SrPtGe3 (I4mm, #107), (100)-oriented surface, outermost layer SrPtGe3, subsurface SrPtGe3 by r2SCAN -> workfunction 3.92 eV
Zr3SiO8 (I-42m, #121), holes by HSE06+SOC -> maximum S²σ/τ at 300 K 26 ×10¹⁰ W/(m K² s), maximum S²σ/τ at 600 K 44 ×10¹⁰ W/(m K² s), maximum S²σ/τ at 900 K 48 ×10¹⁰ W/(m K² s)
Na6O(AsO4)Cl (F-43m, #216) by r2SCAN -> Cl 3p orbital occupancy per atom 5.7, occupied Cl 3p band center relative to the valence band maximum -2.36 eV
Sc2Mn3Ni (C2/m, #12) by r2SCAN -> stiffness matrix element C46 11.9 GPa
CaMoO4(112) (I41/a) deposited on Si(111) (Fd-3m), fit 2 by r2SCAN+rVV10 with HSE06 band edges -> valence band offset of CaMoO4 with respect to Si -4.07 eV, conduction band offset of CaMoO4 with respect to Si -0.363 eV
monolayer MoTe2 on TiS2 by r2SCAN+rVV10 with HSE06 band edges (remark: this method failed a lab check: a barrier's change between two contacts, against spectra) -> n-SBH 1.38 eV, p-SBH 0.000582 eV
ZnSnF6(01-12) (R-3) grown on AgGaTe2(101) (I-42d) by r2SCAN+rVV10 -> interfacial work of separation 0.40 J m-2, shortest film–substrate distance 2.03 Å, interfacial dipole 1.12 eV
LaNiSb (F-43m, #216) by r2SCAN -> c_V(298 K) 0.228 J g⁻¹ K⁻¹
KCu3Te2 (C2/m, #12), Vac_K defect, growth conditions most conducive to defect formation by r2SCAN with HSE06 band edges -> defect formation energy with E_F halfway between the VBM and CBM -0.61 eV
Ba2In (Pnma, #62) by r2SCAN -> d(log moment)/d(log volume) 10.9, bulk modulus −V(∂P/∂V) 12.9 GPa
Tc5BeSi2 (I4/mcm), (211) surface by r2SCAN -> surface energy σ 2.63 J m-2
Ir4NiSi2 (R-3m, #166) by r2SCAN -> softest optical mode frequency at q = 0 (negative if unstable) 117.7 1/cm
Cs2GeCl5Br (I4mm, #107), Se_Br defect, 1/4 substitution by r2SCAN0 (remark: doubtful) -> calculated largest E_g near the Fermi energy 2.649 eV
RbS2AtO8 (C2/m) by r2SCAN -> O 2p orbital occupancy per atom 4.8, occupied O 2p band center relative to the valence band maximum -3.12 eV
Ti6C3O2 (C2/m, #12) by r2SCAN -> stiffness matrix element C11 404 GPa, stiffness matrix element C12 124 GPa, stiffness matrix element C13 126 GPa, stiffness matrix element C22 409 GPa, stiffness matrix element C23 120 GPa, stiffness matrix element C33 363 GPa
AlAsSiSe (P3m1, #156), -1% axial strain in the [11-20] direction by PET-MAD-S 1.6+D3(BJ) (machine-learned potential) -> softest optical mode frequency at q = 0 (negative if unstable) 70.89 1/cm
Mg4RuCu3 (P4/mmm, #123), same cell size and shape as Mg4RuAg3 by r2SCAN -> mean nearest-neighbor separation 2.792 Å, average distance from the Cu site to its first coordination shell 2.975 Å
ZnGeAsP (Cc), As vacancy by r2SCAN with HSE06 band edges (remark: further charges may be stable) -> unpaired-spin count for q = 0 1, unpaired-spin count for q = -1 0.00
VMoSe4 (P-6m2) by LDA -> softest optical mode frequency at q = 0 (negative if unstable) 27.32 1/cm
Sr3CoIrO6 (C2/c, #15) by r2SCAN+U -> minimum iridium–oxygen bond distance d_min 2.00 Å, minimum cobalt–oxygen bond distance d_min 2.07 Å, minimum strontium–oxygen bond distance d_min 2.46 Å
TlH2SCl (Pmma) by r2SCAN+rVV10 -> sulfur electric field gradient (V_zz) -19.0 ×10²¹ V/m², quadrupole asymmetry parameter for sulfur 0.70, S NQCC (absolute value) 31.8 MHz, maximum sulfur nuclear quadrupole resonance (NQR) frequency 17.2 MHz, chlorine electric field gradient (V_zz) -1.68 ×10²¹ V/m², quadrupole asymmetry parameter for chlorine 0.46
CaCuPdF6 (P42nm, #102) by r2SCAN -> crystal density 4.41 g/cm3
L12 Ni3Ge, partner: Cu(001), face: (1 0 0) by r2SCAN+rVV10 -> work of adhesion to Cu(001) (r2SCAN+rVV10) 5.05 J m-2, W_ad/W_coh with Cu(001) (r²SCAN+rVV10) 1.23
Ba2PbO3 (P-1, #2) by r2SCAN -> atomic volume 22.4 Å³ per atom